Calculated properties

| Crystal | Symmetry | Theory | Vibrational contribution to the free energy at 50 K [meV/atom] | Vibrational contribution to the free energy at 100 K [meV/atom] | Vibrational contribution to the free energy at 200 K [meV/atom] | Vibrational contribution to the free energy at 298 K [meV/atom] | Vibrational contribution to the free energy at 600 K [meV/atom] | Vibrational contribution to the free energy at 1000 K [meV/atom] |
|---|---|---|---|---|---|---|---|---|
| orthorhombic Cu3VTe2S2 | Cmm2, orthorhombic | r2SCAN | 34 | 30 | 12 | -18 | -149 | -383 |
| orthorhombic Mg2MnSe3 | Imm2, orthorhombic | r²SCAN+rVV10 | 32 | 28 | 8 | -22 | -158 | -397 |
| monoclinic Sr2YNbO6 | P21/c, monoclinic | r2SCAN | 56 | 54 | 42 | 22 | -77 | -266 |
| TlSbF4 | P21/c | r2SCAN | 34 | 28 | 4 | -29 | -174 | -425 |
| monoclinic Ca2MgN2 | P21/c, monoclinic | r2SCAN | 58 | 56 | 48 | 31 | -58 | -234 |
| monoclinic LiClO4·H2O | C2/c, monoclinic | r2SCAN | 139 | 137 | 128 | 114 | 41 | -102 |
| Nb2InC MAX phase | - | r2SCAN | 51 | 48 | 35 | 12 | -96 | -296 |
| tetragonal AgAlSiSe4 | I-4, tetragonal | r²SCAN+rVV10 | 35 | 30 | 9 | -21 | -158 | -397 |